DFT results

- ThCr2Si2-type NdCo2Si2: r2SCAN DOS at the Fermi level 0.47 per eV per atom
- MgNbNi$_4$ in No. 216: r2SCAN theoretical E$_{gap}$ 0.0 eV
- Rb2Cu(H2P2O7)2·2H2O in P-1, (100) surface, ending in H (out of HO) over O (out of HO) and Rb: r2SCAN local magnetic moment of the topmost Cu atoms 0.75 μB
- rubidium erbium oxide RbErO2 in R-3m: r2SCAN (remark: 4f levels left out) E above hull 0.0 meV atom⁻¹, crystallographic density D$_x$ 7.12 g/cm³
- F$_7$ReTl$_2$ in No. 15: r2SCAN fluorine 2p occupation number per atom 5.5, normalized first moment of the occupied F 2p projected density of states about the VBM -4.84 eV
- MoCu4Al in Cmmm: optB88-vdW enthalpy of formation 0.0 eV per atom
- beta-B$_2$O$_3$, aluminum at the boron position, under the most favorable growth conditions for the defect: r2SCAN with HSE06 band edges defect formation energy E^f for a mid-gap Fermi level 1.69 eV
- BiSe2 in C2/m: r2SCAN+rVV10 b-axis hole mass m$_h$,b 0.31 m0, valence-band hole effective mass at an angle of 12° to the reciprocal axis c* 0.47 m0, valence-band hole effective mass at an angle of 12° to a 1.1 m0
- Bi$_2$CrO$_6$ in No. 41: r2SCAN (remark: signs depend on the cell's orientation) piezoelectric stress coefficient e$_{15}$ -2.76 C/m², piezoelectric stress coefficient e$_{24}$ -0.10 C/m², piezoelectric stress coefficient e$_{31}$ -6.82 C/m², piezoelectric stress coefficient e$_{32}$ -3.99 C/m², piezoelectric stress coefficient e$_{33}$ -6.77 C/m²
- CuKS$_2$SeTh in No. 63: r2SCAN+rVV10 normalized first moment of the occupied Th 5f projected density of states about the VBM -1.55 eV, selenium 4p occupation number per atom 4.7, normalized first moment of the occupied Se 4p projected density of states about the VBM -2.52 eV, sulfur 3p occupation number per atom 4.7, normalized first moment of the occupied S 3p projected density of states about the VBM -2.46 eV
- AgCKO$_3$ in No. 73: r2SCAN enthalpy of formation -1.4 eV per atom
- anhydrite III (CaO$_4$S) in No. 181: GW (G₀W₀@r2SCAN) theoretical E$_{gap}$ 9.4 eV
- NaCaTi3NbV2Co6Sb8 in Pm: r2SCAN magnetic moment per atom 0.0 μB/atom
- O$_6$Rh$_2$W in No. 136: r2SCAN enthalpy of formation -1.5 eV per atom
- Pu(PO4)F in Pnma: r2SCAN E above hull 0.0 meV atom⁻¹, cohesive energy per atom 5.79 eV per atom, crystallographic density D$_x$ 6.29 g/cm³, formation energy per atom including spin-orbit coupling -3.112 eV per atom
- Pt(100) (Fm$\bar{3}$m)/CaSc$_2$O$_4$(100) (Pnma) interface: r2SCAN+rVV10 (remark: this method failed a lab check: work of separation) interface separation energy 1.40 J m-2
- La4CuAg2In in R-3m: PBEsol DOS near E$_F$ (about ±0.2 eV) 1.019 states/eV per atom
- PrHo3S6 in P21/m, Pr monovacancy (VPr), under the most favorable growth conditions for the defect: r2SCAN with HSE06 band edges (remark: further charges may be stable) defect formation energy ΔH$_D$,q (q = +1, E$_F$ = E$_V$) 1.70 eV, defect formation energy ΔH$_D$,q (q = -1, E$_F$ = E$_V$) 2.95 eV, defect formation energy ΔH$_D$,q (q = -3, E$_F$ = E$_V$) 4.86 eV
- RbCrCl3 in C2/c: r2SCAN+U+rVV10 V/N 26 Å^3/atom
- CuISb in No. 166: r2SCAN+rVV10 V/N 30 Å^3/atom
- AgIn$_5$Se$_8$(001) (P$\bar{4}$2m)/HgF$_2$(110) (Fm$\bar{3}$m) interface: r2SCAN+rVV10 interface separation energy 0.613 J m-2, shortest distance across the interface 2.10 Å, interface dipole barrier -0.411 eV
- Be$_4$InIr in No. 216: MS2 (remark: doubtful: it includes the strain energy of another functional's geometry) enthalpy of formation -0.3 eV per atom
- Ag$_2$CoCuIn$_2$ in No. 156: PBEsol+DMFT highest long-lived on-site d-electron moment in the paramagnetic (PM) phase 1.257 μB, maximum equal-time d-shell moment 1.682 μB, quasiparticle mass enhancement factor m*/m$_b$ 3.574
- B$_4$F$_2$O$_6$Sr in No. 2, positive charge carriers (holes): HSE06+SOC (remark: The holes are so heavy that they may hop rather than move in bands, which the calculation assumes) highest power factor normalised by the relaxation time at 300 K 7.7 ×10¹⁰ W/(m K² s), highest power factor normalised by the relaxation time at 600 K 6.4 ×10¹⁰ W/(m K² s), highest power factor normalised by the relaxation time at 900 K 6.1 ×10¹⁰ W/(m K² s)